| Compound | Symmetry | Method | Result |
|---|---|---|---|
| CaMnP₄O₁₂ | C2/c | r2SCAN+U and HSE06 | optical permittivity ε_opt 2.44; ionic permittivity 3.15; index of refraction 1.56; refractive index anisotropy (Δn) 0.024; reflectivity below the band gap 0.048; αe 18.7 Å³ per formula unit |
| KGaAs2O7 | P-1 | HSE06 | optical permittivity ε_opt 2.82; index of refraction 1.68; refractive index anisotropy (Δn) 0.039; reflectivity below the band gap 0.064; αe 13.7 Å³ per formula unit |